{"compound": "gallium scandium indium nitride GaScIn₂N₄", "space_group": "Cm", "system": "+1% (100) biaxial strain", "method": "DFT (PBEsol)", "lowest Γ-point phonon frequency excluding acoustic modes (imaginary reported as negative) [cm^-1]": 84.65}
{"compound": "Pt-Cu-Zn-Al compound PtCuZnAl", "space_group": "F4̄3m", "method": "r2SCAN meta-GGA", "mean Bader charge on platinum atoms [e]": -2.17, "mean Bader charge on copper atoms [e]": -0.23, "mean Bader charge on zinc atoms [e]": 0.46, "mean Bader charge on aluminum atoms [e]": 1.94}